[r2SCAN meta-GGA] Mn1 Pt2 Zn8 in Immm: ΔEf = -0.32 eV atom⁻¹
[r2SCAN meta-GGA] Sr2NiPt3Ga4 in P-4m2: ΔEf = -0.81 eV atom⁻¹
[AM05] Ba3 Cd1 Ge3 Sr3 Zn2 in Imm2 (remark: doubtful: it includes the strain energy of another functional's geometry): ΔEf = -0.42 eV atom⁻¹
[r2SCAN meta-GGA] Cu1 La1 Ni2 in R3m: ΔEf = -0.19 eV atom⁻¹
[DFT-LDA] CdAl4As4Te in R3m (remark: doubtful: it includes the strain energy of another functional's geometry): ΔEf = -0.41 eV atom⁻¹
[r2SCAN meta-GGA] ordered Mg0.75Zn0.25S in P-43m: ΔEf = -1.47 eV atom⁻¹
[r2SCAN meta-GGA] Sr28In11 in Imm2: ΔEf = -0.39 eV atom⁻¹
[r2SCAN meta-GGA] As4 Co2 Hf3 Pd2 in Pm: ΔEf = -0.75 eV atom⁻¹
[PET-OMat-S (machine-learned potential)] Cd1 Ge2 in R-3m: ΔEf = 0.19 eV atom⁻¹
[r2SCAN meta-GGA] Cr2 Ho1 K1 O8 in P-3m1: ΔEf = -2.41 eV atom⁻¹
[r2SCAN meta-GGA] TaO2F (tantalum dioxide fluoride) in P-6m2: ΔEf = -3.23 eV atom⁻¹
[r2SCAN meta-GGA] Nb6MoRu in I4/mmm: ΔEf = -0.18 eV atom⁻¹
[r²SCAN+SOC] Ag1 As2 Sc3 Se2 in P-4m2: ΔEf = -1.13 eV atom⁻¹
[r2SCAN meta-GGA] W2SiO6 in P21/c: ΔEf = -2.33 eV atom⁻¹
[r2SCAN meta-GGA] Hf1 Ni1 S5 Sr2 in Cmc21: ΔEf = -1.77 eV atom⁻¹
[r²SCAN+U] Mg3 O6 Ti2 in C2/m: ΔEf = -2.93 eV atom⁻¹